Computed values

Calculations on a LaOCl/SiH heterobilayer with r2SCAN+rVV10 yield an E_b of 7.29 meV/Å^2, a d_interlayer of 2.62 angstrom and an interface dipole Δ of -0.0376 eV. Calculations on SbSe2 (C2/m) with r2SCAN+rVV10 yield a n(Sb 5s) per atom summed over filled states of 1.9, a mean energy of the filled antimony 5s states measured from the valence band edge of -8.61 eV, a n(Sb 5p) per atom summed over filled states of 2.5, a n(Se 4p) per atom summed over filled states of 4.3 and a mean energy of the filled selenium 4p states measured from the valence band edge of -3.04 eV. With r²SCAN, we obtain for orthorhombic Mg6Rh5Ir (Immm, No. 71) a computed band gap of 0.0 eV. With r²SCAN, we obtain for Al3Pt on amorphous Al2O3 (remark: a learned potential made the glass) a workfunction of the detached gate metal of 4.16 eV and an unrelaxed work of adhesion of 1.89 J/m2. Calculations on orthorhombic VWB3 (Cmcm, No. 63) with r²SCAN yield a shear modulus of 229 GPa, a tensile modulus of 556 GPa, a Poisson ratio (ν) of 0.21, a D_calc of 10 g/cm3, a bulk modulus B of 322 GPa and an A_U of 0.09. With r2SCAN+rVV10, we obtain for tetragonal Ga2SnTe (I-42d, No. 122) a √⟨u²⟩ per Cartesian component for Ga at 0 K of 0.048 angstrom, a √⟨u²⟩ per Cartesian component for Sn at 0 K of 0.041 angstrom and a √⟨u²⟩ per Cartesian component for Te at 0 K of 0.040 angstrom. Calculations on orthorhombic Sr2Pd3P3 (Immm, No. 71) with r²SCAN (remark: metallic, and in good metals electrons carry most of the heat) yield an electronic thermal conductivity from the Wiedemann–Franz law at room temperature of 15 W/m-K, a bulk-to-shear modulus ratio of 2.05, a longitudinal sound velocity of 5.07 km s⁻¹, a sound velocity v_T (shear mode) of 2.76 km s⁻¹, an average sound velocity of 3.08 km s⁻¹, a characteristic Debye temperature Θ of 342 K and a κ_ph,min of 0.82 W/m-K. With r2SCAN+rVV10 with HSE06 band edges, we obtain for CuZn(110) on PbWO4(001) (scheelite structure) a Schottky barrier Φ_n of 1.24 eV. Calculations on ZrAl3-type Pd3Tl (I4/mmm) with r2SCAN+SOC (remark: The undoped crystal's own electrons and holes change the coefficient by 10 μV/K or more up to 10²¹ per cm³ at 300 K, up to 10²¹ at 600 K and up to 10²¹ at 900 K, and the second set's often at heavier doping and lower temperature too. Those values, of which some even have their sign reversed, hang on the overlap, and on giving electrons and holes the same relaxation time) yield a n_i(300 K) of 6.7e+20 cm⁻³, a n_i(600 K) of 8.1e+20 cm⁻³ and a n_i(900 K) of 1.1e+21 cm⁻³. Calculations on BeZn3S2Te2 (Amm2) with EV93 yield a harmonic average of the effective mass of holes over crystal directions of 0.364 m_0. With r²SCAN, we obtain for the (001) monoclinic Bi2Si2O7 surface (C2/m, No. 12) (top layer half a plane of Bi, then 3 O) a surface relaxation Δz of the outer Bi atoms (relative to the slab center, outward positive) of -0.28 angstrom. Calculations on Zr on the Sn site in rutile SnO2 (P4_2/mnm, No. 136) (1 out of 8) with optB86b-vdW yield a computed largest energy gap near the Fermi level of 1.506 eV and a computed energy gap between occupied and unoccupied states of 1.506 eV. When undoped SnO2 (P42/mnm) is measured, the band gap is 3.6 eV (bulk). Calculations on monoclinic As2Se5 (P2_1/c, No. 14) with r²SCAN yield a shear modulus of 4 GPa and a tensile modulus of 10 GPa. With r²SCAN, we obtain for the (123) surface of scheelite-type PbWO4 (I41/a) a specific surface energy of 0.3 J/m2. Calculations on holes in AgCu2PS4 (Pmn21) with r2SCAN+SOC yield a maximum power factor per unit relaxation time (PF/τ) at room temperature of 6.1 ×10¹⁰ W/(m K² s), a maximum power factor per unit relaxation time (PF/τ) at 600 K of 20 ×10¹⁰ W/(m K² s) and a maximum power factor per unit relaxation time (PF/τ) at 900 K of 32 ×10¹⁰ W/(m K² s). With r2SCAN+SOC, we obtain for RbAtCl4 (I4/mcm) a valence-band spin splitting of 0.00 meV, a k-linear spin-splitting coefficient of the valence band of 0.00 eV Å, a spin-orbit-induced spin splitting in the conduction band of 0.00 meV and a CB spin-splitting coefficient α of 0.00 eV Å.